1. ordered Zr0.75Ti0.25Al2 [R3m]: DFT-r2SCAN real permittivity ε′ at 633 nm 2.4, imaginary part of the dielectric constant at a wavelength of 633 nm 27
2. ScHf3Zr3N8 [R-3m]: DFT-r2SCAN real permittivity ε′ at 633 nm 0.58, imaginary part of the dielectric constant at a wavelength of 633 nm 3.1
3. In5RhHo [P4/mmm]: DFT-r2SCAN real permittivity ε′ at 633 nm -1.2, imaginary part of the dielectric constant at a wavelength of 633 nm 25
4. LaSrN4 [C2]: DFT-r2SCAN real permittivity ε′ at 633 nm -3.6, imaginary part of the dielectric constant at a wavelength of 633 nm 0.93
5. Sc5Ni4Rh [P4/mmm]: DFT-r2SCAN real permittivity ε′ at 633 nm -2.1, imaginary part of the dielectric constant at a wavelength of 633 nm 7.2
6. LaGeBi [Cmcm]: r2SCAN+rVV10 real permittivity ε′ at 633 nm 2.6, imaginary part of the dielectric constant at a wavelength of 633 nm 14
7. Fe2CoGe [F-43m]: DFT-r2SCAN real permittivity ε′ at 633 nm -4.7, imaginary part of the dielectric constant at a wavelength of 633 nm 25
8. Pd4AcH6 [P1]: DFT-r2SCAN real permittivity ε′ at 633 nm 3.8, imaginary part of the dielectric constant at a wavelength of 633 nm 10
9. In4Au4Ca3 [Immm]: DFT-r2SCAN real permittivity ε′ at 633 nm -5.3, imaginary part of the dielectric constant at a wavelength of 633 nm 13
10. AgCuSr2 [Amm2]: DFT-r2SCAN real permittivity ε′ at 633 nm -9.6, imaginary part of the dielectric constant at a wavelength of 633 nm 11
11. BiInMg2 [P2_1/m]: r2SCAN+rVV10 real permittivity ε′ at 633 nm 0.25, imaginary part of the dielectric constant at a wavelength of 633 nm 36
12. Al2BaSi2 [P-3m1]: DFT-r2SCAN real permittivity ε′ at 633 nm 14, imaginary part of the dielectric constant at a wavelength of 633 nm 8.1